{"compound": "Tl3Bi3US8", "space_group": "R-3m", "method": "r2SCAN+rVV10", "hull distance [meV atom⁻¹]": 19, "E_coh [eV atom⁻¹]": 3.76, "density [g cm⁻³]": 6.79, "formation energy per atom including spin-orbit coupling [eV atom⁻¹]": -0.644}
{"compound": "defect chalcopyrite CdGa2Te4", "method": "r2SCAN+rVV10", "hull distance [meV atom⁻¹]": 0.0, "E_coh [eV atom⁻¹]": 2.93, "density [g cm⁻³]": 5.66, "formation energy per atom including spin-orbit coupling [eV atom⁻¹]": -0.436, "expt.": "density = 5.77 g/cm³ (defect chalcopyrite)"}
{"compound": "Tl2AgIrCl6", "space_group": "Fm-3m", "method": "r2SCAN+rVV10", "hull distance [meV atom⁻¹]": 18, "E_coh [eV atom⁻¹]": 3.26, "density [g cm⁻³]": 6.25, "formation energy per atom including spin-orbit coupling [eV atom⁻¹]": -0.898}
{"compound": "Er5V2O12", "space_group": "P-1", "method": "r2SCAN+U", "remark": "4f levels left out", "hull distance [meV atom⁻¹]": 7, "density [g cm⁻³]": 8.03, "μ_net without 4f moments [μB per formula unit]": 0.00}